DFT results

r²SCAN+U predicts that the (10-10) surface of 2H-CuFeO2 in P63/mmc (ending in CuO2 over 2 Fe) has a surface energy of 0.8 J/m2. r2SCAN predicts that LaAu in Cmcm, #63 has a Δa/a (%) per 1% ΔV/V of 0.42, a percentage b-axis strain at 1% volumetric strain of 0.31 and a percentage lattice strain Δc/c at 1% volume dilatation of 0.26. G0W0 from HSE06 with spin-orbit coupling gives Li2InBi in Fm-3m, #225 (start: HSE06) a classification margin from one-shot GW of 0.60 eV and an E_inv (G0W0, negative for inverted bands) of -0.69 eV. r2SCAN gives CaRhPt in Imma, #74 an unscreened free-electron (Drude) plasma energy of 4.62 eV, a smallest principal Drude plasma energy ħω_p of 4.48 eV, a lowest volume plasmon energy Ep of 9.33 eV, a localised surface plasmon Q factor (−ε1/ε2) for 633 nm light of 0.64, a solar absorptance of an opaque sample of 33 % and a light transmittance τv of a 10 nm layer of 24 %. r2SCAN predicts that ZrCo4Ni in F-43m, #216 has an average Zr Bader charge of 1.59 e, an average Co Bader charge of -0.33 e and an average Ni Bader charge of -0.25 e. r2SCAN gives Li4P2O8·4H2O in P21/c, #14 a K/G of 1.95, a longitudinal acoustic velocity of 5.92 km/s, a transverse elastic wave velocity vt of 3.26 km/s, an average acoustic velocity of 3.64 km/s, a TD of 514 K and an amorphous limit of the lattice thermal conductivity of 1.6 W/(m·K). HSE06 gives L12 TiIr3 (10 GPa) a lowest optical phonon frequency at Γ (imaginary shown as negative) of 142.5 cm⁻¹. r²SCAN+rVV10 gives melt-quenched amorphous 78.7HfO2–12.4Y2O3–9SrO (mol%) (remark: a learned potential made the glass; this method failed its lab check; its conductivities tend to be low) a thermal conductivity at 300 K from Allen-Feldman theory of 0.807 W/(m·K) and a thermal diffusivity α at 300 K of 0.328 mm²/s. r2SCAN gives Cu2SeF in C2/m, #12 a width of the hyperbolic frequency range of 0.00 eV and an average interband contribution to Im(ε) in the 800–2500 nm range of 15. Meep, on r²SCAN+rVV10 predicts that BiScSe2 in R-3m has an extinction ratio of the wire grid at 248 nm of 23.9 dB and an optical transmission through the wire-grid polarizer (WGP) at 248 nm of 44 %. PBEsol+U gives AgCuGa2O4 in P-6m2, #187 a conduction-band effective mass of 0.35 m_0. r2SCAN gives Pt12ZnIn3 in P4/mmm, #123 a resistivity–mean free path product along the worst axis of 12.7 ×10⁻¹⁶ Ω m². r²SCAN+U gives Ba2Cu2FeO6 in C2/m an electron occupation of the 2p subshell per oxygen atom of 5.2 and an O 2p-band center vs. EF (occupied states) of -2.70 eV. r2SCAN gives SrPdAlGe2 in I-4m2, #119 an average volume per atom of 20 Å3/atom. HSE06 predicts that Ca3Co4O9 in P1, #1 has a calculated E_gap of 2.9 eV. r2SCAN gives MoMnRhSi in F-43m, #216 an elastic tensor component C11 of 326 GPa, an elastic tensor component C12 of 158 GPa and an elastic tensor component C44 of 117 GPa.